{"compound": "HfTaAlC", "space_group": "P-3m1", "method": "GGA-PBEsol", "cell volume V (Z = 2) [Å³]": 121.3, "volume per atom [Å³]": 15.16}
{"compound": "PtMn5", "space_group": "Cmmm, #65", "method": "GGA-PBEsol", "remark": "doubtful", "unit cell volume (Z = 2) [Å³]": 141.2}
{"compound": "NbCr2YS6", "space_group": "R-3, #148", "method": "r2SCAN+rVV10", "unit-cell volume (hexagonal axes) [Å³]": 609.9, "number of atoms in the cell": 30}
{"compound": "Y5RuPd2", "space_group": "Pbam", "method": "r²SCAN", "conventional cell volume (16 atoms) [Å³]": 395.7}
{"compound": "dolerophanite (Cu2O5S)", "method": "MS2", "conventional cell volume (Z = 4) [Å³]": 385.6, "volume per atom [Å³]": 12.05}
{"compound": "NaIn2I3", "space_group": "Immm", "method": "BLYP", "conventional cell volume (Z = 2) [Å³]": 541.2}
{"compound": "AcCd2Ga2", "space_group": "I4/mmm", "method": "r²SCAN", "unit-cell volume [Å³]": 236.0, "number of formula units Z": 2}
{"compound": "InRu4Ti5", "space_group": "P4/mmm, #123", "method": "r²SCAN", "conventional cell volume (Z = 1) [Å³]": 153.1}
{"compound": "CdMg3", "space_group": "P6_3/mmc, #194", "method": "revPBE", "unit cell volume [Å³]": 180.8, "number of atoms in the cell": 8, "volume per atom [Å³]": 22.60}
{"compound": "Sr3SnO4", "space_group": "Amm2", "method": "HSE06", "unit cell volume (Z = 2) [Å³]": 273.1, "volume per atom [Å³]": 17.07}
{"compound": "perovskite CaRbH3", "method": "PBEsol+D3(BJ)", "unit cell volume (5 atoms) [Å³]": 85.49}
{"compound": "zinc-blende BeSe", "space_group": "F-43m, #216", "method": "LDA", "volume of the unit cell (8 atoms) [Å³]": 131.7}
{"compound": "PdNbSi", "space_group": "I4mm, #107", "method": "AM05", "cell volume V (Z = 2) [Å³]": 87.94, "volume per atom [Å³]": 14.66}
{"compound": "BeCo2Hf", "space_group": "Fm-3m, #225", "method": "r²SCAN", "unit cell volume (16 atoms) [Å³]": 196.6}
{"compound": "Zn4TiZr", "space_group": "F-43m, #216", "method": "PET-OMat-S (machine-learned potential)", "unit-cell volume (24 atoms) [Å³]": 384.5}
{"compound": "SnCoY", "space_group": "P-62m, #189", "method": "r2SCAN+rVV10", "cell volume [Å³]": 178.2, "number of atoms in the cell": 9}
{"compound": "PbSi3O8", "space_group": "P3_221, #154", "method": "HSE06", "unit cell volume [Å³]": 520.2, "number of atoms in the cell": 36}
{"compound": "Pb3HfTi2S9", "space_group": "Cmmm", "method": "r²SCAN", "unit-cell volume [Å³]": 692.7, "number of formula units Z": 2, "volume per atom [Å³]": 23.09}
{"compound": "Al3WTi2Sc2", "space_group": "I-4m2, #119", "method": "GGA-PBEsol", "unit-cell volume [Å³]": 271.9, "number of atoms in the cell": 16, "volume per atom [Å³]": 16.99}
{"compound": "AlSi3C3N", "space_group": "P3m1, #156", "method": "r²SCAN", "unit cell volume [Å³]": 82.80, "number of atoms in the cell": 8, "volume per atom [Å³]": 10.35}
{"compound": "Ga2Se3", "space_group": "Cmc2_1, #36", "method": "LDA", "volume of the unit cell [Å³]": 450.5, "number of formula units Z": 4}
{"compound": "Cs2CuFe3F12", "space_group": "P-1", "method": "r2SCAN+U", "cell volume V [Å³]": 285.7, "number of atoms in the cell": 18}
{"compound": "Al2GaAsSb2", "space_group": "Cm, #8", "method": "N12", "unit cell volume (Z = 2) [Å³]": 316.4, "volume per atom [Å³]": 26.37}
{"compound": "Tb2Ni2Sn", "space_group": "P4/mbm", "method": "GGA-PBEsol", "cell volume (10 atoms) [Å³]": 188.0}